HSE gives BaMn2(PO4)2 in I4_1/acd a computed minimum vertical gap between the valence and conduction bands of 5.42 eV. r²SCAN predicts that Li3FeN2 in Ia-3 has a maximum atomic magnetic moment μ_max of 3.19 μ_B, a Js of 0.00 T and a magnetic energy difference ΔE = E_other − EFM (lowest-energy other order) of -683 meV per magnetic atom. r²SCAN gives NaBaAgGeSe4 in I-4 a minimum optical phonon frequency ω_min at the Γ point (imaginary modes negative) of 31.85 1/cm. r²SCAN gives crystalline MoTiN2/a-HfSiO4, interfacial oxygen 7 nm⁻² (remark: a learned potential made the glass; this method failed its lab check) a Φm,eff of 6.005 eV. r²SCAN predicts that lead metastannate in R-3 (remark: without LO-TO splitting) has a highest phonon wavenumber at q = 0 (without LO–TO splitting) of 642 1/cm. r²SCAN+rVV10 gives SrAu2Se2 in I4_1/amd a computed direct band gap with SOC of 1.75 eV. r²SCAN gives Ca2HgO2Br2 in C2/m a B/G of 4.81, a longitudinal sound velocity of 3.38 km/s, a speed of sound (transverse waves) of 1.36 km/s, a mean sound velocity vm of 1.54 km/s, a characteristic Debye temperature Θ of 166 K and an amorphous limit of the lattice thermal conductivity of 0.44 W/(m K). MACE-MPA-0+D3(BJ) (machine-learned potential) predicts that Y3Sc2InN6 in C2/m (+1.2% uniaxial strain along [010]) has a strain-induced change in total energy of 1.802 meV atom⁻¹ and a uniaxial stress (+ tensile, − compressive) of 3.581 GPa. r²SCAN gives thallium arsenic selenide in R3m a Kurtz–Perry effective second-harmonic generation coefficient dKP of 73.3 pm/V, a largest nonlinear optical coefficient d with fundamental and second harmonic polarised in the same direction of 94.8 pm/V and a Miller's delta of 0.084 pm/V. HSE gives Ba vacancy in BaCu2Se2 in Pnma an acceptor level (0/-1) above Ev of 0.03 eV, an acceptor level (0/-1) below Ec of 1.66 eV, a double acceptor level (-1/-2) above Ev of 0.10 eV and a double acceptor level (-1/-2) below Ec of 1.59 eV. HSE predicts that Mn2VO5 in C2/c has a computed band gap Eg of 1.83 eV. r²SCAN gives ScPt9Al2 in P4/mmm a stiffness coefficient c11 of 331 GPa, a stiffness coefficient c12 of 190 GPa, a stiffness coefficient c13 of 190 GPa, a stiffness coefficient c33 of 336 GPa, a stiffness coefficient c44 of 116 GPa and a stiffness coefficient c66 of 115 GPa.